Calculated properties

Calculations on a (210)-oriented surface of Ti2ReAl (Fm-3m) with DFT (PBEsol) yield an E_surf of 2.51 J/m^2. Calculations on C4H9N9O5 (P-1) with r2SCAN+rVV10 yield a m*_DOS (electrons) of 16 m₀, a conduction band effective density of states N_c at room temperature of 1.5e+21 cm^-3, an energy separation to the next conduction band of 0.03 eV, a valence-band hole effective mass of 22 m₀, a density-of-states mass m_d* for holes of 11 m₀ and an effective valence band density of states (300 K) of 9.8e+20 cm^-3.